Computed values

Within PBEsol, CaTi2Pt2 (I4/mmm) is found to have a conventional cell volume of 196.8 Å³ and a number of formula units Z of 2. Within r²SCAN+rVV10, SrCr2F6 (P-31m) is found to have a conventional cell volume of 131.9 Å³ and a number of formula units Z of 1. Within PBE, tin (Sn) (Pm-3m) is found to have a conventional cell volume of 29.23 Å³, a number of atoms in the cell of 1 and a volume per atom of 29.23 Å³. YSeCl7 (R3) was studied in r²SCAN+D4, where its conventional cell volume (hexagonal axes) equals 770.9 Å³ and its number of atoms in the cell equals 27. Within N12, MgIn3O (Pm-3m) is found to have a conventional cell volume (Z = 1) of 108.5 Å³ and a volume per atom of 21.71 Å³. Within HSE06, Au2In2BiSb (R3m) is found to have a conventional cell volume (hexagonal axes) of 464.0 Å³ and a number of atoms in the cell of 18. Within LDA, NaRhSe2 (R-3m) is found to have a conventional cell volume (hexagonal axes) of 232.2 Å³ and a number of formula units Z of 3. GaBiSe2 (R-3m) was studied in LDA, where its conventional cell volume (hexagonal axes, 12 atoms) equals 302.2 Å³. Nb7Bi (Im-3m) was studied in r²SCAN, where its conventional cell volume (16 atoms) equals 299.0 Å³ and its volume per atom equals 18.69 Å³. Within rVV10, C6H10Cl4N4Pt (P-1) is found to have a conventional cell volume of 310.6 Å³ and a number of atoms in the cell of 25. Sr2MgSe3 (Immm) was studied in PET-MAD-S 1.6 (machine-learned potential), where its conventional cell volume equals 328.6 Å³ and its number of atoms in the cell equals 12. AlSbSe4 (P2/m) was studied in rev-vdW-DF2, where its conventional cell volume equals 144.7 Å³ and its number of formula units Z equals 1. SrMg2S3 (P-3m1) was studied in PBEsol+D3(BJ), where its conventional cell volume (6 atoms) equals 117.2 Å³. Hf2Al3C4 (P63/mmc) was studied in SevenNet-l3i5 (machine-learned potential), where its conventional cell volume equals 213.6 Å³ and its number of formula units Z equals 2. BaPbSn2O6 (P4/mmm) was studied in WC, where its conventional cell volume equals 141.2 Å³ and its number of atoms in the cell equals 10. LuVO3 (Pnma) was studied in CHGNet 0.3.0 (machine-learned potential), where its conventional cell volume (20 atoms) equals 225.0 Å³. Within r²SCAN, aluminum sulfide (Al2S3) (C2/m) is found to have a conventional cell volume (20 atoms) of 377.1 Å³. Within PBE, TaWMoRu (F-43m) is found to have a conventional cell volume (16 atoms) of 255.3 Å³. ScInO3 (R3c) was studied in PBEsol, where its conventional cell volume (hexagonal axes) equals 364.3 Å³ and its number of formula units Z equals 6. CoCrZrO5 (P4/nmm) was studied in r²SCAN+U, where its conventional cell volume (16 atoms) equals 201.1 Å³. La3RuZn2 (P4/mmm) was studied in OFR2, where its conventional cell volume (Z = 1) equals 145.8 Å³. Within r²SCAN+U, Gd2Mn2O7 (Cmc21) is found to have a conventional cell volume of 496.3 Å³ and a number of atoms in the cell of 44. ZnAl2O4 spinel (Fd-3m) was studied in rVV10, where its conventional cell volume equals 550.5 Å³ and its number of formula units Z equals 8. ThNiAsN (P4/nmm) was studied in r²SCAN, where its conventional cell volume equals 137.6 Å³ and its number of formula units Z equals 2. Fe2Al9 (P21/c) was studied in r²SCAN, where its conventional cell volume (22 atoms) equals 328.7 Å³ and its volume per atom equals 14.94 Å³. V3N (P6322) was studied in PBEsol, where its conventional cell volume (8 atoms) equals 89.25 Å³. Within LDA, Hf2N2O (I4/mmm) is found to have a conventional cell volume of 167.5 Å³ and a number of atoms in the cell of 10. Within r²SCAN, Na3BrI2 (I4/mmm) is found to have a conventional cell volume of 377.1 Å³, a number of formula units Z of 2 and a volume per atom of 31.42 Å³. Within r²SCAN+rVV10, La3Y2Sb3 (P63/mcm) is found to have a conventional cell volume of 490.1 Å³, a number of formula units Z of 2 and a volume per atom of 30.63 Å³. La2NiAgZn (P21/m) was studied in r²SCAN, where its conventional cell volume (Z = 2) equals 235.5 Å³. Sr3Cu2Sc2O5S2 (I4/mmm) was studied in vdW-DF-cx, where its conventional cell volume (28 atoms) equals 421.4 Å³. BiAsO3 (Cc) was studied in HSEsol, where its conventional cell volume (Z = 4) equals 339.8 Å³ and its volume per atom equals 16.99 Å³.